Crystal; Symmetry; System; Functional; Remark; Result
Cu3Sn (001) [Pmmn] deposited on Bi2O2Se (112) [I4/mmm]; -; -; r2SCAN+rVV10; -; shortest interatomic distance across the interface 2.33 Å
Zn3BeTe4; P-43m; (110) surface, ending in ZnBeTe2 over Te, from the bulk band edges; r2SCAN+rVV10; -; VBM depth below vacuum 5.4 eV
Rb2SbB3O8; P2_1/c; -; r2SCAN; -; "effective mass of electrons at an angle of 15° to the crystallographic a axis 0.59 m0; me*[010] 0.72 m0; effective electron mass at 15° to the ab-plane normal 0.81 m0"
Mg2AsH; R-3m; -; TM; doubtful; hole conductivity effective mass (directional harmonic mean) 0.402 m0
Cu2InGaTeS3; P1; -; derived from AMSET without the carriers' screening of phonons (r2SCAN's bands fitted to HSE06's, with spin-orbit coupling), and from the phonons' Boltzmann equation (r2SCAN); -; maximum p-type thermoelectric figure of merit at 600 K (κL scaled from 300 K) 0.341
Mn3Rh5B2; P4/mbm; -; r2SCAN; -; "maximum local spin magnetic moment μ_spin within a sphere 4.11 μB; stabilization energy of the best altermagnetic state over the best competing magnetic state -23 meV per magnetic atom"
K4Fe2O5; P2_1/c; -; r2SCAN+U; -; net spin moment 0.0 μB/atom
CuCoTe4; C2/m; -; r2SCAN; -; "elastic stiffness constant C11 78.7 GPa; elastic stiffness constant C12 41.4 GPa; elastic stiffness constant C13 26.1 GPa; elastic stiffness constant C22 110 GPa; elastic stiffness constant C23 19.3 GPa; elastic stiffness constant C33 93.8 GPa"
Sc2FePdC; P4/mmm; -; r2SCAN; -; "ε2 at 3 eV excluding the intraband (Drude) term 11; ε2 at 5 eV excluding the intraband (Drude) term 8.0"
Li4CoRuO6; C2; -; r2SCAN+U; -; me* 32.00 m0
AsTeSe3; P2_1/m; negative charge carriers (e⁻); HSE06 + SOC; -; "Seebeck coefficient S at T = 600 K and doping concentration 1e+18 cm⁻³ 4 uV/K; Seebeck coefficient S at T = 600 K and doping concentration 1e+19 cm⁻³ 4 uV/K; Seebeck coefficient S at T = 600 K and doping concentration 1e+20 cm⁻³ 5 uV/K; Seebeck coefficient S at T = 600 K and doping concentration 1e+21 cm⁻³ 8 uV/K"
TiVRh; Cmmm; -; r2SCAN; -; "mean atoms-in-molecules (AIM) charge on Ti 1.29 e; mean atoms-in-molecules (AIM) charge on V 0.31 e; mean atoms-in-molecules (AIM) charge on Rh -1.60 e"
Mn3Ru; Immm; -; r2SCAN + SOC; -; "magnetocrystalline anisotropy constant 0.70 MJ/m³; magnetic anisotropy ΔE 0.081 meV per magnetic atom"
Ti6AsN4; Cmcm; -; r2SCAN; -; D(EF) 0.49 per eV per atom
C8H15FN6O4S; P-1; -; r2SCAN+rVV10; -; "shortest H–N distance 1.01 Å; shortest C–H distance 1.09 Å; shortest C–O distance 1.25 Å; shortest C–N distance 1.32 Å; shortest C–F distance 1.35 Å; shortest O–S distance 1.51 Å"
wurtzite BeS; -; at 3 gigapascals; HSEsol; -; theoretical direct band gap 6.169 eV